DFT results

When TiRuAl2 in P4/mmm is calculated with r2SCAN, the lowest zone-centre optic mode frequency (negative when imaginary) is 182.4 cm^-1, the linear CTE α_avg (300 K) is 7.292 ppm/°C, the heat-capacity-weighted average of the mode Grüneisen parameters at 300 K is 1.301, the Cp(300 K) is 91.20 J/(mol K) and the entropy at 298.15 K is 100.04 J/(mol K).
When amorphous Zr64Al17Sr14La5 oxynitride with 38% N is calculated with r2SCAN+rVV10 (remark: a learned potential made the glass), the vibrational entropy (300 K) is 2.35 k_B per atom and the zero-point energy (ZPE) is 68.6 meV per atom.
We ran PBEsol+DMFT on YMn3Ga9 in C2/m (with the lattice vectors of YMn3Al9) and found that its coefficient of the T-linear term in the electronic heat capacity is 46.84 mJ/(mol K²).
We ran r2SCAN on PdAuSi in F-43m and found that its distance to the convex hull is 79 meV per atom, its E_coh per atom is 4.33 eV per atom, its Fermi-level density of states is 0.42 per eV per atom, its unrenormalised electronic heat capacity coefficient is 3.00 mJ/(mol K²), its density is 11.11 g/cc and its formation energy with SOC is -0.285 eV per atom.